First-principles data

DFT (LDA) gives trigonal CsKRb2Te2 (P-3m1) a cell volume of 230.9 Å³ and a number of formula units Z of 1.

DFT-PBEsol gives PbSn4S5 (R-3m) a unit cell volume (hexagonal axes) of 721.8 Å³, a number of formula units Z of 3 and a volume per atom of 24.06 Å³.